First-principles data

- MgNi2Zn3Si2 in P3m1: PET-OMat-S (machine-learned potential) heat of formation -0.24 eV per atom
- CaMg2As2 in P-3m1: r2SCAN shifted to the HSE06 gap n⊥c (λ = 589 nm) 3.12, refractive index at 589 nm for light polarized along c 3.24
- irarsite (IrAsS) in P213: HSE06, with r2SCAN's spin-orbit correction computed absorber energy bandgap (Eg) in the photodiode 2.34 eV
- Sc2Mn2Fe15 in R-3m: r²SCAN scandium 3d density of states at the Fermi energy per eV per scandium atom 0.43, manganese 3d density of states at the Fermi energy per eV per manganese atom 0.63, iron 3d density of states at the Fermi energy per eV per iron atom 0.59
- Ti4CN in Imma: r²SCAN volume 12.8 Å³ per atom
- TlCu2RuCl8 in P-1: r2SCAN+U+rVV10 distance to the convex hull 47 meV per atom, theoretical density 4.15 g/cc, E_form (SOC) -0.776 eV per atom
- YScO2 in R-3m: r²SCAN Vzz(Y) 10.0 ×10²¹ V/m², asymmetry parameter of the electric field gradient at Y 0.00, Vzz(Sc) -14.9 ×10²¹ V/m², asymmetry parameter of the electric field gradient at Sc 0.00, Sc quadrupolar coupling magnitude 79.5 MHz, frequency of the uppermost Sc NQR line 17.0 MHz
- BaSr2S3 in P-3m1, at 300 K: r2SCAN+rVV10 κL along a in a single 100 nm grain 3.8 W/(m K), lattice thermal conductivity along the b axis within a single 100 nm grain 3.8 W/(m K), phonon thermal conductivity in the c direction inside one 100 nm grain 3.0 W/(m K)
- Pb3Bi/ZrO2 interface: r2SCAN with HSE06 band edges (remark: a learned potential made the glass; doubtful) Schottky barrier height for holes 3.732 eV
- Ca2Rh4ZnAs3 in P-4m2: r²SCAN unscreened plasma frequency 3.61 eV, Fermi velocity vF (rms) 4.36 ×10⁵ m/s, figure of merit ρ0λ 18.0 ×10⁻¹⁶ Ω m², lowest Drude plasma frequency 3.45 eV, maximum plasma energy ħω_p 3.69 eV, resistivity × MFP along the best axis 17.1 ×10⁻¹⁶ Ω m²
- TaSn4S10 in P-3m1: HSE06 (remark: doubtful: it includes the strain energy of another functional's geometry) heat of formation -0.50 eV per atom
- Hf3Zr2VN6 in P3m1, -1% biaxial strain in the (0001) plane: r²SCAN electronic DOS in a window of about ±0.4 eV centered on the Fermi energy 0.385 states/eV per atom, E_strained − E_unstrained 4.074 meV per atom, ⟨σ∥⟩ (tension positive) -6.040 GPa